Calculated properties

* Sc2CuSi3 in P6/mmm: r2SCAN meta-GGA formation energy -0.63 eV per atom
* cubic LaMg(110) on tetragonal HgCdTe2(100) [zincblende (110)]: r2SCAN+rVV10 (remark: this method failed a lab check: work of separation) work of separation 1.79 J/m²
* CuIn2 in P4/nmm: DFT (PBEsol) Drude plasma energy (mean over directions) 8.134 eV, Drude plasma energy (in the basal plane) 8.427 eV, Drude plasma energy (along c) 7.514 eV, resistivity times mean free path, ρλ (mean over directions) 9.494 10⁻¹⁶ Ω m², resistivity times mean free path, ρλ (in the basal plane) 8.882 10⁻¹⁶ Ω m², resistivity times mean free path, ρλ (along c) 11.01 10⁻¹⁶ Ω m²
* beta-Ag2Te: HSE06 hybrid DFT calculated band gap with spin-orbit coupling 0.00 eV; vs experiment: band gap 0.06 eV
* V6WRu5 in Cmmm: r2SCAN meta-GGA shear modulus 115 GPa, Young's modulus 301 GPa, Poisson ratio 0.30, density 10.1 g/cm³, hydrostatic bulk modulus 256 GPa, universal anisotropy index 0.03
* MgZrAl in P-62m: r2SCAN meta-GGA colour CIELAB (L*) 80, colour CIELAB (a*) -5, colour CIELAB (b*) 6, colour CIELAB (C*) 7
* Al4Ge3SiSe4 in Pm: r2SCAN+rVV10 (remark: the crystal is unstable) energy to give off solid Se 1.73 eV per Se atom
* AgF2 in Cmce: PBEsol+U (remark: without LO-TO splitting) highest zone-center phonon 436 cm⁻¹
* Yb2RhWO6 in C2/m: r2SCAN+U plasma frequency 0.39 eV, rms Fermi velocity 0.24 ×10⁵ m/s, lowest plasma frequency 0.27 eV, highest plasma frequency 0.56 eV
* Ti3Ni3GeSi2, (10-10) film, about 10 Å thick (on the ordered crystal's own axes), with Pb for the outermost Si: optB88-vdW density of states within about 0.2 eV of the Fermi level 0.834 states/eV per atom
* Ta3Ir3Bi2 in P4/nmm: r2SCAN+rVV10 density 16.32 g/cm³, energy above competing phases 66 meV/atom, cohesive energy 7.03 eV/atom, states at Fermi level 0.65 per eV per atom
* ScMo5 in Cmmm: HSE06 hybrid DFT bulk modulus 223 GPa